crystal  symmetry  theory  formation energy from the elements [eV atom⁻¹]  lab value
CrKCs₂Cl₅  I4/mcm  PBE  -1.61  -
Be₁₂NiNa  Fm3̄c  r²SCAN+rVV10  0.06  -
AlGaPt  P4/nmm  r²SCAN  -0.81  -
Nb₅B₃C  Cmcm  r²SCAN  -0.68  -
Ni₂MgEr₂  Cmmm  PBEsol  -0.39  -
Ir₇Rh₂C  P6̄m2  r²SCAN  0.14  -
RhMg₂H₆  Fm3̄m  PBE  -0.22  -
TaTl₂KS₄  I4̄2m  r²SCAN+rVV10  -1.01  -
Li13Cu4Cl9  Cmmm  rev-vdW-DF2  -1.35  -
B-V₂O₅  C2/c  r²SCAN  -2.43  V2O5 (Pmmn): formation enthalpy -1559 kJ/mol (298 K)
TlAgHfTe3  P21/m  PBEsol  -0.51  -
PtBaGeH  P3m1  r²SCAN  -0.65  -